First-principles data

| compound | system | functional | remark | binding energy of the complex for (Ca$_\text{Hf}$–Mg$_\text{Hf}$)[2−] from Ca$_\text{Hf}$[2−] + Mg$_\text{Hf}$[0] (energy released on pairing) [eV] |
|---|---|---|---|---|
| monoclinic hafnia | Mg–Ca defect pair (MgHf–CaHf) | r2SCAN | the host may rearrange around Ca_Hf–Mg_Hf(-2) | 0.80 |